First-principles data

r2SCAN+rVV10 shifted to the HSE06 gap run on CaAgPuCl6 (space group P-31c) finished: ordinary index n_o at 589 nm (E ⊥ c) = 1.79, c-axis refractive index at 589 nm = 1.74
r²SCAN run on PtSnSe (space group Pca21), at 300 K finished: frequency below which phonons contribute 50% of κ_L = 46 cm⁻¹, frequency below which phonons contribute 90% of κ_L = 86 cm⁻¹
r²SCAN run on Zr₂MnIr (space group P4/mmm, No. 123) finished: N(E_F) with SOC = 0.86 per eV per atom, cohesive energy per atom with spin-orbit coupling (SOC) = 5.68 eV atom⁻¹
Boltzmann equation in the hybrid HSE06 run on B3 BeS, temperature: 300 finished: average lattice thermal conductivity at 300 K from the Boltzmann transport equation (HSE06) = 168.79 W/mK, lattice thermal conductivity along the least conductive direction at 300 K (BTE, HSE06) = 168.79 W/mK, ratio of largest to smallest principal lattice thermal conductivity at 300 K from the phonon Boltzmann equation at the HSE06 level = 1.00, mean frequency-normalised phonon linewidth at 300 K from HSE06 Boltzmann transport = 0.30 %, coherence (tunnelling) conductivity normalised to total κ_L at 300 K (HSE06 + BTE) = 0.47 %
PBEsol run on ZrGeO4 (space group Cmmm), at 2 GPa finished: lowest zone-center optical phonon frequency (negative if imaginary) = 114.9 cm⁻¹
r²SCAN run on NbW₄Mo₃ (space group Pmmm, No. 47), (001) slab, terminated by NbW over WMo finished: vacuum work function = 4.71 eV
r²SCAN run on Y₂Cu₃Ga (space group Imm2, No. 44) finished: imaginary part of the dielectric constant due to interband transitions at 0.5 eV = 104, imaginary part of the dielectric constant due to interband transitions at 0.75 eV = 60, imaginary part of the dielectric constant due to interband transitions at 1 eV = 33, imaginary part of the dielectric constant due to interband transitions at 1.25 eV = 22, imaginary part of the dielectric constant due to interband transitions at 1.5 eV = 17, imaginary part of the dielectric constant due to interband transitions at 2 eV = 9.6
r²SCAN run on Cs₃YF₆ (space group P2₁/c, No. 14) finished: electron effective mass m_n* (density of states) = 0.49 m_0, N_c at 300 K = 8.6e+18 per cm³, energy separation to the next conduction band = 1.20 eV, effective mass of a hole (m*_h) = 20 m_0, m_h* (DOS) = 22 m_0, valence band effective density of states N_v at 300 K = 2.6e+21 per cm³
r²SCAN run on CsRhF₆ (space group R3̄, No. 148) finished: nearest-neighbour bond length d(Rh–F) = 1.87 angstrom, nearest-neighbour bond length d(Cs–F) = 3.10 angstrom
HSE06 run on LaIrSn3, (100) film, about 10 Å thick (on the ordered crystal's own axes), with Cd for the outermost Sn finished: vacuum work function = 3.72 eV
r2SCAN+rVV10 run on LiAgBa₂Br₆ (space group P2₁/c, No. 14) finished: nearest-neighbour bond length d(Li–Br) = 2.61 angstrom, nearest-neighbour bond length d(Ag–Br) = 2.75 angstrom, nearest-neighbour bond length d(Ba–Br) = 3.23 angstrom
r2SCAN+rVV10 run on CsYGeCl₆ (space group P312, No. 149) finished: Cs 5p PDOS per atom integrated over occupied states = 6.0, centroid of the occupied Cs 5p PDOS (E_VBM = 0) = -6.75 eV, Y 4d PDOS per atom integrated over occupied states = 1.6, Ge 4s PDOS per atom integrated over occupied states = 2.0, centroid of the occupied Ge 4s PDOS (E_VBM = 0) = -5.26 eV, Ge 4p PDOS per atom integrated over occupied states = 1.4
r2SCAN+U run on Zn₃Fe₂Al₄O₁₂ (space group C2/m, No. 12) finished: E_hull = 11 meV per atom, volumetric mass density = 4.87 g/cc
r2SCAN+rVV10 run on OsBr₆F₂ (space group P2₁/c, No. 14) finished: nearest-neighbour bond length d(Os–F) = 1.89 angstrom, nearest-neighbour bond length d(Os–Br) = 2.48 angstrom, nearest-neighbour Br–Br distance = 2.51 angstrom
PBEsol run on Y4SiGeS2 (space group Cmmm) finished: ΔH_f = -1.55 eV atom⁻¹
r²SCAN run on Ti₅GaSb₃ (space group P6₃/mcm, No. 193) finished: Ti 3d partial density of states at the Fermi level per eV per Ti atom = 0.83, Ga 4s partial density of states at the Fermi level per eV per Ga atom = 0.012, Ga 4p partial density of states at the Fermi level per eV per Ga atom = 0.087, Sb 5s partial density of states at the Fermi level per eV per Sb atom = 0.008, Sb 5p partial density of states at the Fermi level per eV per Sb atom = 0.068